r2SCAN gives Mg₄In₅Ga₃ (P4̄3m, cubic) a volume of the unit cell of 282.6 Å³ and a number of formula units Z of 1.